Simulation summary

crystal; symmetry; case; measured; functional; remark; result
ScNiSi; Pnma, orthorhombic; -; -; DFT-r2SCAN; -; "ρa(300 K) 54 μΩ-cm; electrical resistivity along the b axis at room temperature 20 μΩ-cm; ρ (I ∥ c) at room temperature 70 μΩ-cm"
Mo4P3; Pnma; -; -; DFT-r2SCAN; -; "real part ε1 of the complex permittivity for 633 nm light 4.6; imaginary dielectric function ε2(633 nm) 24"
CsCl-type LaAg; -; -; -; DFT (LDA); -; formation energy from the elements -0.22 eV/atom
ordered Hf0.5Zr1.5Zn; P4mm, tetragonal; constrained to the HfZr3Cu2 lattice; -; PET-OMat-S (machine-learned potential); -; lowest optical phonon frequency at Γ (imaginary shown as negative) 78.71 1/cm
MoAlB MAB phase; -; hole-type charge carriers; -; r2SCAN+SOC; The undoped crystal's own electrons and holes change the coefficient by 10 μV/K or more up to 10²¹ per cm³ at 300 K, up to 10²¹ at 600 K and up to 10²¹ at 900 K, and the second set's often at heavier doping and lower temperature too. Those values, of which some even have their sign reversed, hang on the overlap, and on giving electrons and holes the same relaxation time. r2SCAN can close a real gap. HSE06 gives these bands no gap; "S at carrier concentration 1e+18 cm⁻³ and T = 900 K -15 μV/K; S at carrier concentration 1e+19 cm⁻³ and T = 900 K -15 μV/K; S at carrier concentration 1e+20 cm⁻³ and T = 900 K -14 μV/K; S at carrier concentration 1e+21 cm⁻³ and T = 900 K -4 μV/K"
La4As2PSe; P2/m, monoclinic; -; -; r2SCAN+rVV10; -; "L* value 62; redness (a*) 0.00; b* (CIELAB color) 1; chroma C* 1"
Co4Ir; Imma, orthorhombic; -; -; DFT-r2SCAN; -; "magnetization 1.67 T; Fermi-level spin polarization -64 %"
C12H8F6O3; P-1, triclinic; -; -; r2SCAN+rVV10; -; "occupation n_2p per C atom 2.4; occupied C 2p band centre relative to the VBM -5.61 eV; occupation n_1s per H atom 0.6; occupied H 1s band centre relative to the VBM -5.80 eV; occupation n_2p per O atom 4.3; occupied O 2p band centre relative to the VBM -4.87 eV"
ordered Ge0.25Si0.75; P-4m2, tetragonal; (001) surface plane, Si termination above Si and Si, from the bulk band edges; -; DFT-r2SCAN; -; E_vac − E_VBM 4.99 eV
tetragonal scheelite BiVO4; I41/a; -; BiVO4 (C2/c): bulk modulus 150 GPa; r2SCAN+rVV10; -; bulk modulus B 145 GPa
NiB; Cmcm; -; -; PET-OMat-S (machine-learned potential); -; lowest optical phonon frequency at Γ (imaginary shown as negative) 203.6 1/cm
Ta6Mo5Fe; Immm, orthorhombic; -; -; DFT-r2SCAN; -; total magnetic moment per atom 0.00 Bohr magnetons per atom
NiCo4S8; F-43m, cubic; -; -; DFT-r2SCAN; -; "vibrational free energy F_vib at T = 50 K 46 meV per atom; vibrational free energy F_vib at T = 100 K 44 meV per atom; vibrational free energy F_vib at T = 200 K 33 meV per atom; vibrational free energy F_vib at T = 298 K 13 meV per atom; vibrational free energy F_vib at T = 600 K -91 meV per atom; vibrational free energy F_vib at T = 1000 K -286 meV per atom"
CuBO2; I-42d; -; -; DFT-r2SCAN; -; "modulus of rigidity 79.8 GPa; elastic modulus 214 GPa; Poisson's ratio 0.34; mass density 5.51 g/cm3; K 226 GPa; AU 0.03"
Co2Ag2Ir3; Cm, monoclinic; (001)-plane biaxial strain: -1.6%; -; SevenNet-0 (machine-learned potential); -; "strain energy 1.789 meV per atom; direction-averaged in-plane stress σip (positive for tension) -1.129 GPa"
BaAl4O7; Pmn21, orthorhombic; neutral oxygen-site vacancy (VO), 4b lattice site, (x, y, z) = (0.13, 0.73, 0.83), O-rich chemical potential limit; -; DFT-r2SCAN; -; "formation energy before geometry optimization 6.61 eV; ΔM_tot 0.0 μ_B"
CuMoO4; P-1, triclinic; -; -; r2SCAN+U; -; "convex hull distance ΔE_hull 17 meV per atom; mass density 4.84 g/cm3"
Na2Ca3Al2F14; I213; -; -; DFT-r2SCAN; -; "absolute value of eQV_zz/h at the calcium nucleus 1.79 MHz; max. NQR freq. (Ca) 0.355 MHz; EFG Vzz (Al) 0.108 ×10²¹ V/m²; asymmetry parameter η of the Al EFG tensor 0.00; absolute value of eQV_zz/h at the aluminum nucleus 0.383 MHz; max. NQR freq. (Al) 0.115 MHz"
C44H32O2P2; C2; -; -; r2SCAN+rVV10; -; "distance between the nearest carbon and hydrogen atoms 1.08 Å; distance between the nearest carbon and oxygen atoms 1.36 Å; dNN(C–C) 1.37 Å; distance between the nearest phosphorus and oxygen atoms 1.66 Å"
AcAlPuO6; P312, trigonal; -; -; r2SCAN+U; -; "EFG Vzz (Al) -0.25 ×10²¹ V/m²; asymmetry parameter η of the Al EFG tensor 0.00; absolute value of eQV_zz/h at the aluminum nucleus 0.874 MHz; max. NQR freq. (Al) 0.262 MHz; EFG Vzz (Ac) -28.3 ×10²¹ V/m²; asymmetry parameter η of the Ac EFG tensor 0.00"
non-crystalline Ge33.33O66.67; -; tungsten substitutional on germanium (WGe), average over sites; -; DFT-HSE06; "this method missed its lab check; a learned potential made the glass; only 2 of 6 sites gave a value"; "vertical charge transition level above the VBM, charge 0 to -1 5.89 eV; vertical (Franck–Condon) 0 → -1 transition level below the CBM -0.62 eV"
ullmannite-type IrSbSe; P213; -; -; DFT-r2SCAN; -; "average Bader charge of Ir -0.38 e; average Bader charge of Sb 0.78 e; average Bader charge of Se -0.40 e"
Rb2CrTiS4; Fddd, orthorhombic; -; -; r2SCAN+rVV10; -; "average Bader volume of Rb 29.2 Å3; average Bader volume of Cr 13.2 Å3; average Bader volume of Ti 10.4 Å3; average Bader volume of S 35.6 Å3"
NbPd2Al; P4/mmm; -; -; DFT-r2SCAN; -; formation energy from the elements -0.63 eV/atom
Na2VSiO4(CO3); P21/m, monoclinic; -; -; r2SCAN+U; -; "convex hull distance ΔE_hull 46 meV per atom; mass density 2.69 g/cm3"
CaRh2GaP; I4mm, tetragonal; -; -; DFT-r2SCAN; -; mean interband ε″ (800–2500 nm) 21
MgPtGa5; P4/mmm, tetragonal; -; -; DFT-r2SCAN; -; "interband imaginary permittivity ε″ at 0.5 eV 64; interband imaginary permittivity ε″ at 0.75 eV 63; interband imaginary permittivity ε″ at 1 eV 65; interband imaginary permittivity ε″ at 1.25 eV 56; interband imaginary permittivity ε″ at 1.5 eV 49; interband imaginary permittivity ε″ at 2 eV 24"
Mn2RhO6; P-31m, trigonal; -; -; r2SCAN+U+rVV10; -; "second-order elastic constant C11 288 GPa; second-order elastic constant C12 125 GPa; second-order elastic constant C13 20.1 GPa; second-order elastic constant C33 48.6 GPa; second-order elastic constant C44 11.6 GPa; second-order elastic constant C15 4.5 GPa"
ZnMnF4; C2/c, monoclinic; -; -; DFT-HSE06; -; computed minimum direct band gap 4.82 eV
Ti6NiS2; P-62m, hexagonal; -; -; DFT-r2SCAN; -; "interband imaginary permittivity ε″ at 3 eV 15; interband imaginary permittivity ε″ at 5 eV 6.7"
LiSbS2; C2/c, monoclinic; -; -; GW (G0W0@r2SCAN); -; computed bandgap 1.20 eV
YCrS3; Pnma, orthorhombic; -; -; DFT-r2SCAN; -; "mean on-site force constant Φii of Y 125 N/m; mean on-site force constant Φii of Cr 161 N/m; mean on-site force constant Φii of S 128 N/m"